Calculated properties

- Hf-Pt-Zn compound HfPt₉Zn₂ (space group P4/mmm): DFT (r2SCAN) Bader volume averaged over Hf sites 11.1 Å3, Bader volume averaged over Pt sites 16.8 Å3, Bader volume averaged over Zn sites 9.9 Å3
- Sc-Pd-Ga-Sn compound ScPd₂Ga₂Sn (space group P3̄m1): DFT (r2SCAN) Bader volume averaged over Sc sites 10.8 Å3, Bader volume averaged over Pd sites 20.5 Å3, Bader volume averaged over Ga sites 15.8 Å3, Bader volume averaged over Sn sites 21.6 Å3
- Ni-Zn-Sn compound Ni₆Zn₅Sn (space group Cmmm): DFT (r2SCAN) Bader volume averaged over Ni sites 12.3 Å3, Bader volume averaged over Zn sites 11.4 Å3, Bader volume averaged over Sn sites 15.9 Å3
- Ba-Sr-Pt compound Ba₂SrPt₉ (space group R3̄m): DFT (r2SCAN) Bader volume averaged over Ba sites 21.6 Å3, Bader volume averaged over Sr sites 17.3 Å3, Bader volume averaged over Pt sites 20.0 Å3
- La₄As₃F (space group Cmmm): r2SCAN+rVV10 Bader volume averaged over La sites 24.2 Å3, Bader volume averaged over As sites 34.0 Å3, Bader volume averaged over F sites 17.3 Å3
- C₇H₁₅B₁₀N (space group P1̄): r2SCAN+rVV10 Bader volume averaged over C sites 10.1 Å3, Bader volume averaged over H sites 9.5 Å3, Bader volume averaged over B sites 6.0 Å3, Bader volume averaged over N sites 15.3 Å3
- barium rhodium iridium silicide BaRhIrSi₂ (space group I4̄m2): DFT (r2SCAN) Bader volume averaged over Ba sites 25.8 Å3, Bader volume averaged over Rh sites 19.9 Å3, Bader volume averaged over Ir sites 24.2 Å3, Bader volume averaged over Si sites 16.5 Å3
- CuSO₃ (space group C2/m): r2SCAN+rVV10 Bader volume averaged over Cu sites 11.7 Å3, Bader volume averaged over S sites 12.1 Å3, Bader volume averaged over O sites 14.0 Å3
- CrTi2Te6 (space group C2/m): r2SCAN+rVV10 Bader volume averaged over Cr sites 12.0 Å3, Bader volume averaged over Ti sites 10.9 Å3, Bader volume averaged over Te sites 34.9 Å3
- Ba3Ga2Sn4 (space group C2/m): DFT (r2SCAN) Bader volume averaged over Ba sites 30.3 Å3, Bader volume averaged over Ga sites 28.0 Å3, Bader volume averaged over Sn sites 38.0 Å3
- BaZn2 (space group C2/m): DFT (r2SCAN) Bader volume averaged over Ba sites 31.0 Å3, Bader volume averaged over Zn sites 26.8 Å3
- Hf-Be compound HfBe₁₃ (space group Fm3̄c): DFT (r2SCAN) Bader volume averaged over Hf sites 14.6 Å3, Bader volume averaged over Be sites 8.4 Å3
- Na₂Ba₆Mn₂Ru₂O₁₇ (space group P6₃/mmc): r2SCAN+U Bader volume averaged over Na sites 7.3 Å3, Bader volume averaged over Ba sites 23.4 Å3, Bader volume averaged over Mn sites 7.6 Å3, Bader volume averaged over Ru sites 9.6 Å3, Bader volume averaged over O sites 14.5 Å3
- Sr-Ni-In compound SrNiIn₅ (space group P4/mmm): DFT (r2SCAN) Bader volume averaged over Sr sites 18.4 Å3, Bader volume averaged over Ni sites 16.9 Å3, Bader volume averaged over In sites 26.5 Å3
- Sc-Zr-Ni compound ScZr₃Ni₂ (space group Pmc2₁): DFT (r2SCAN) Bader volume averaged over Sc sites 12.5 Å3, Bader volume averaged over Zr sites 18.7 Å3, Bader volume averaged over Ni sites 23.1 Å3
- rubidium chromium sulfide Rb₅Cr₂S₆ (space group C2/c): r2SCAN+rVV10 Bader volume averaged over Rb sites 29.6 Å3, Bader volume averaged over Cr sites 11.4 Å3, Bader volume averaged over S sites 37.9 Å3
- C₂H₅O₃Re (space group P2₁/c): r2SCAN+rVV10 Bader volume averaged over Re sites 12.4 Å3, Bader volume averaged over H sites 6.2 Å3, Bader volume averaged over C sites 10.4 Å3, Bader volume averaged over O sites 16.9 Å3
- Hf-V-Pt compound Hf₂VPt (space group P4/mmm): DFT (r2SCAN) Bader volume averaged over Hf sites 15.7 Å3, Bader volume averaged over V sites 16.3 Å3, Bader volume averaged over Pt sites 24.6 Å3
- Dy₂(CO₃)₃ (space group I2₁3): DFT (r2SCAN) Bader volume averaged over Dy sites 13.4 Å3, Bader volume averaged over C sites 3.3 Å3, Bader volume averaged over O sites 15.0 Å3
- hafnium copper antimonide Hf₂CuSb₃ (space group P4̄m2): DFT (r2SCAN) Bader volume averaged over Hf sites 15.2 Å3, Bader volume averaged over Cu sites 16.1 Å3, Bader volume averaged over Sb sites 27.9 Å3
- Hf6NbIr5 (space group Cmmm): DFT (r2SCAN) Bader volume averaged over Hf sites 12.9 Å3, Bader volume averaged over Nb sites 18.2 Å3, Bader volume averaged over Ir sites 23.1 Å3
- La₄BiSb₂Se (space group P2/m): r2SCAN+rVV10 Bader volume averaged over La sites 24.5 Å3, Bader volume averaged over Bi sites 45.1 Å3, Bader volume averaged over Sb sites 44.1 Å3, Bader volume averaged over Se sites 37.1 Å3
- BiCm₃O₃ (space group C2/m): DFT (r2SCAN) Bader volume averaged over Bi sites 40.4 Å3, mean Bader volume per curium atom 19.8 Å3, Bader volume averaged over O sites 14.5 Å3
- Sn₃P₂Se₆ (space group P3̄): r2SCAN+rVV10 Bader volume averaged over Sn sites 24.1 Å3, Bader volume averaged over P sites 19.4 Å3, Bader volume averaged over Se sites 30.9 Å3